Formula & Symmetry & Theory & Result \\
\hline
L21 AlFe$_2$Ta & - & GGA-PBEsol & cell volume V (16 atoms) 199.7 Å³ \\
CrMn$_3$V$_4$ & P4/mmm, No. 123 & SevenNet-0 (machine-learned potential) & unit cell volume (8 atoms) 95.43 Å³ \\
Na3Li5S4 & Pm & GGA-PBEsol & volume of the conventional unit cell 211.3 Å³; number of formula units Z 1 \\
YbHgSn & P63mc & HSE03 & unit-cell volume (Z = 2) 159.4 Å³; volume per atom 26.56 Å³ \\
Na2ZnS2 & Ibam & HSE & cell volume (20 atoms) 425.8 Å³; volume per atom 21.29 Å³ \\
In$_2$LaPd$_2$ & P2$_1$/m, No. 11 & r²SCAN & unit cell volume 229.7 Å³; number of formula units Z 2 \\
C$_{17}$F$_4$ & P3m1, No. 156 & r2SCAN+rVV10 & unit cell volume 229.3 Å³; number of atoms in the cell 21 \\
Cs$_2$F$_6$InRb & R-3, No. 148 & SCAN+rVV10 & conventional cell volume (hexagonal axes, Z = 3) 616.2 Å³ \\
palladium monogermanide (PdGe) & R-3m, No. 166 & r²SCAN & volume of the unit cell (hexagonal axes) 209.8 Å³; number of formula units Z 6 \\
Ni$_3$PtSi$_8$ & Cmmm, No. 65 & GGA-PBEsol & cell volume V 331.4 Å³; number of formula units Z 2 \\
Th3Cu4Ge4 & Immm & r²SCAN & unit cell volume 419.5 Å³; number of formula units Z 2; volume per atom 19.07 Å³ \\
In$_{11}$La$_5$Ni$_6$ & Cmmm, No. 65 & r²SCAN & conventional cell volume 966.2 Å³; number of formula units Z 2 \\
Cd$_2$SSe & P3m1, No. 156 & DFT-LDA & conventional cell volume 102.9 Å³; number of formula units Z 1 \\
Ag$_6$InSr$_2$ & P-3m1, No. 164 & HSE & unit-cell volume (9 atoms) 214.8 Å³ \\
NiPtSrZn$_2$ & Cmcm, No. 63 & GGA-PBEsol & cell volume V 362.1 Å³; number of atoms in the cell 20 \\
TiWCN & R3m & PET-OMAD-S (machine-learned potential) & volume of the unit cell (hexagonal axes) 118.5 Å³; number of formula units Z 3; volume per atom 9.874 Å³ \\